First-principles data

* monoclinic Zn2PbK2S4 in C2/m, no. 12: r2SCAN+rVV10 Bader volume averaged over K sites 21.8 Å3, Bader volume averaged over Pb sites 23.5 Å3, Bader volume averaged over Zn sites 13.0 Å3, Bader volume averaged over S sites 31.6 Å3
* tetragonal Fe14Ba12O33 in I-4, no. 82: r2SCAN+U heat of formation -2.28 eV atom⁻¹
* AlCr4B6 MAB phase: r2SCAN meta-GGA rms vibrational amplitude of B in the a direction at 298 K 0.055 Å, rms vibrational amplitude of B in the b direction at 298 K 0.057 Å, rms thermal displacement of B atoms parallel to c at 298 K 0.064 Å
* orthorhombic Ba6Ge5N2 in Pmmn, no. 59: r2SCAN meta-GGA ωp 1.54 eV, rms band velocity at the Fermi level 3.89 ×10⁵ m/s, ρλ 85.6 ×10⁻¹⁶ Ω m², smallest intraband plasma frequency 0.29 eV, ωp,max 2.61 eV, ρλ product along the best axis 29.9 ×10⁻¹⁶ Ω m²
* tetragonal SnZnCs2Te4 in I-42m, no. 121: RS-DDH calculated VBM–CBM gap 1.97 eV
* Ce5C2Br9 in Pnma: HSE06 hybrid DFT calculated VBM–CBM gap 2.64 eV
* 1T-VSe2, ε_biax = -0.8% in the (0001) plane: r2SCAN+D3(BJ)+SOC magnetic moment 0.36 Bohr magnetons per atom
* triclinic AlPSe3S in P1, no. 1: r2SCAN+rVV10 elastic constant C44 29.0 GPa, elastic constant C55 30.7 GPa, elastic constant C66 15.3 GPa, elastic constant C14 -1.5 GPa, elastic constant C15 3.3 GPa, elastic constant C16 -1.1 GPa
* Ba3S4I2 in C2/c, I vacancy: DD-RSH-CAM (-/+) level relative to the valence band maximum 1.91 eV, (-/+) level's depth below the conduction band minimum 2.21 eV
* monoclinic CrKP2O7 in P21/c, no. 14: r2SCAN+U average Bader charge of K 0.90 e, average Bader charge of Cr 2.02 e, average Bader charge of P 3.88 e, average Bader charge of O -1.53 e
* tetragonal AlHf4As in I422, no. 97: r2SCAN meta-GGA density of states at the Fermi level 0.33 per eV per atom
* AuZn in I41/amd: r2SCAN meta-GGA Bader volume averaged over Au sites 19.5 Å3, Bader volume averaged over Zn sites 11.8 Å3
* tetragonal Al4CuY5 in P4/mmm, no. 123: r2SCAN meta-GGA ωp 2.95 eV, rms band velocity at the Fermi level 3.33 ×10⁵ m/s, ρλ 23.7 ×10⁻¹⁶ Ω m², smallest intraband plasma frequency 2.23 eV, ωp,max 3.25 eV, ρλ product along the best axis 19.3 ×10⁻¹⁶ Ω m²
* tetragonal Ir2Ta2La in I4/mmm, no. 139: HSE06 hybrid DFT lowest zone-center optical phonon frequency (negative if imaginary) 101.8 cm-1
* cubic AlFeRh2 in Fm-3m, no. 225: G0W0 from PBEsol electron lifetime at 2 eV (G0W0 on PBEsol) 2.8 fs, PBEsol+G₀W₀ inelastic mean free path (IMFP) of 2 eV electrons 3.0 nm, PBEsol+G₀W₀ inelastic mean free path (IMFP) of 5 eV electrons 1.3 nm, inelastic lifetime τ of 2 eV holes from PBEsol-based G0W0 6.2 fs, hole inelastic mean free path at 2 eV (G0W0 on top of PBEsol) 1.5 nm, majority-to-minority electron IMFP ratio λ↑/λ↓ at 2 eV from G₀W₀ with a PBEsol starting point 5.4
* hexagonal Al6Ga2Rh in P-62m, no. 189: r2SCAN meta-GGA shear modulus 47.1 GPa, Young's modulus 121 GPa, negative ratio of transverse to axial strain 0.28, density 4.60 g/cm³, inverse volume compressibility 88.1 GPa, elastic anisotropy (universal index) 0.68
* monoclinic ReNa5O6 in C2/m, no. 12: r2SCAN meta-GGA shear modulus 45.4 GPa, Young's modulus 110 GPa, negative ratio of transverse to axial strain 0.22, density 4.65 g/cm³, inverse volume compressibility 64.7 GPa, elastic anisotropy (universal index) 0.38
* monoclinic NbScS4 in C2/m, no. 12, p-type carriers: HSE06 + SOC Seebeck coefficient S at T = 300 K and doping concentration 1e+18 cm⁻³ 539 μV/K, Seebeck coefficient S at T = 300 K and doping concentration 1e+19 cm⁻³ 346 μV/K, Seebeck coefficient S at T = 300 K and doping concentration 1e+20 cm⁻³ 159 μV/K, Seebeck coefficient S at T = 300 K and doping concentration 1e+21 cm⁻³ 45 μV/K
* bromoform (CHBr3) in P63, no. 173, under 4 GPa pressure: PBE0 calculated VBM–CBM gap 5.46 eV
* CaZnOS in P63mc, V on Zn's site, in the growth that favours it most: r2SCAN with HSE06 band edges (remark: further charges may be stable) defect formation energy of the +1 charge state for EF at the valence band edge -0.53 eV, defect formation energy of the 0 charge state for EF at the valence band edge 2.11 eV, defect formation energy of the -1 charge state for EF at the valence band edge 6.10 eV, defect formation energy of the -2 charge state for EF at the valence band edge 9.99 eV
* cubic ZrMg6O8 in Fm-3m, no. 225, Li incorporated on the Mg sublattice (Li_{Mg}): r2SCAN with HSE06 band edges (remark: further charges may be stable; The perfect crystal gains by a distortion that a defect or a carrier set off in another calculation, so it is probably unstable at 0 K, and these numbers are for the undistorted form) PL band width W(300 K) for electron capture by the 0 state 0.70 eV
* tetragonal In6AuBa in P4/mmm, no. 123: r2SCAN meta-GGA Ba 5p electron count per atom (filled states) 6.0, EF-referenced center of mass of the occupied Ba 5p partial DOS -14.25 eV, Au 5d electron count per atom (filled states) 9.6, EF-referenced center of mass of the occupied Au 5d partial DOS -5.10 eV, In 5s electron count per atom (filled states) 1.1, EF-referenced center of mass of the occupied In 5s partial DOS -5.76 eV
* orthorhombic Rh2Si in Pnma, no. 62: vdW-DF-cx heat of formation -0.73 eV atom⁻¹
* non-crystalline Si–Sb–Te (21 at.% Si, 15 at.% Sb and 64 at.% Te): r2SCAN+rVV10 (remark: a learned potential made the glass) Born effective charge averaged over Sb atoms 2.72 e, Born effective charge averaged over Si atoms 1.83 e, Born effective charge averaged over Te atoms -1.22 e